Calculated properties

Formula, Space group, Method, Opposite-spin valence band edge below the VBM [eV], Onset of opposite-spin states above the bottom of the conduction band [eV]
TlCeS2, "R-3m, No. 166", r2SCAN+rVV10, 1.09, 0.38
AlMo4Te4Se4, "F-43m, No. 216", DFT (r2SCAN), 0.00, 0.82